First-principles data

At the r²SCAN+rVV10 level, rock-salt GaTe (Fm-3m) shows a unit cell volume of 197.7 Å³, a number of atoms in the cell of 8 and a volume per atom of 24.71 Å³.
At the DFT (r2SCAN) level, Th₂YN (P6₃/mmc, hexagonal) shows a cell volume V of 212.7 Å³ and a number of atoms in the cell of 8.
According to BEEF-vdW, Hg₄Mg₃Se₂Te₅ (R3m, rhombohedral) has a volume of the unit cell (hexagonal axes, Z = 3) of 1448 Å³.
According to DFT (r2SCAN), MgSiAsP (I212121) has a unit cell volume of 353.3 Å³ and a number of formula units Z of 4.
At the EAM (force field) level, Pt4Pd3Al (Fmmm) shows a volume of the conventional unit cell (Z = 4) of 474.8 Å³ and a volume per atom of 14.84 Å³.
At the DFT (r2SCAN) level, Rh₃F₄ (P1, triclinic) shows a unit cell volume of 929.4 Å³ and a number of atoms in the cell of 77.
According to r²SCAN+U, Cr₄Sn₃CP₈O₃₂ (Cm, monoclinic) has a unit cell volume of 1132 Å³ and a number of atoms in the cell of 96.
At the SevenNet-0 (machine-learned potential) level, V₄N (Pm3̄m, cubic) shows a volume of the unit cell (5 atoms) of 58.47 Å³ and a volume per atom of 11.69 Å³.
At the r²SCAN+U level, CrGaF₅ (C2/c, monoclinic) shows a unit cell volume (Z = 4) of 358.4 Å³.
At the r²SCAN+rVV10 level, CsKSnI6 (I-4) shows a unit cell volume of 761.0 Å³ and a number of atoms in the cell of 18.
At the r²SCAN+rVV10 level, BiCO₂I₃ (R32, rhombohedral) shows a volume of the unit cell (hexagonal axes) of 670.5 Å³ and a number of atoms in the cell of 21.
According to DFT (PBEsol), In4NAs2Sb (P3m1) has a cell volume (8 atoms) of 209.3 Å³.